First-principles data

crystal, space group, theory, total magnetic moment [μB/formula unit]
ZrCo3Ni3Si6, Cmm2, PBEsol, 0.43